## RbBe2F5 [P321]
r2SCAN meta-GGA results
unit cell volume (8 atoms): 115.3 Å³

## B1 CaS
GGA-PBE results
unit cell volume (Z = 4): 187.0 Å³

## Cu3(PO4)2 [P2_1/c]
HSE06 hybrid DFT results
unit cell volume: 276.1 Å³
number of atoms in the cell: 26

## CrPtPdNi [P2/m]
r2SCAN meta-GGA results
remark: not the ground state
unit cell volume (4 atoms): 55.71 Å³